Within PBEsol, a cubic Zr3TaN4(110) slab (No. 221) is found to have a surface energy of 2.2 J/m2. a cubic Zr6Pd7Al16(100) slab (No. 225) (terminated by a half-occupied layer of Pd over Zr) was studied in r²SCAN, where its surface energy equals 1.9 J/m2. Within r²SCAN+rVV10, a triclinic C4H14F2N2O10P2U2(10-2) slab (No. 2) (terminated by OF over 2 H) is found to have a surface energy of 0.5 J/m2. Within r²SCAN+U, a manganese titanate-II(10-14) slab is found to have a surface energy of 1.3 J/m2. a tetragonal Ta2CoAl8(001) slab (No. 123) (NM calculation) was studied in r²SCAN, where its surface energy equals 1.6 J/m2. Within r²SCAN, a rhombohedral scandium monochloride(0001) slab (No. 166) is found to have a surface energy of 0.0 J/m2. Within r²SCAN, a tetragonal Nb3Al2(310) slab (No. 127) is found to have a surface energy of 2.4 J/m2. a tetragonal La2MgO4(001) slab (No. 139) (terminated by O over La) was studied in r²SCAN, where its surface energy equals 1.2 J/m2. an orthorhombic KLi2Al3AsP3(013) slab (No. 44) was studied in r²SCAN+rVV10 (remark: may be polar), where its surface energy equals 0.8 J/m2. Within r²SCAN+rVV10, the (011) surface of Sb2S6O21 (P-1) (ending in 2 O over O) is found to have a surface energy of 0.3 J/m2. Within r²SCAN, a monoclinic MgGe2O5(100) slab (No. 15) (terminated by O over O and MgGe2O) is found to have a surface energy of 0.6 J/m2. a cubic ordered In0.875Al0.125Sb(100) slab (No. 216) was studied in r²SCAN+rVV10, where its surface energy equals 0.7 J/m2.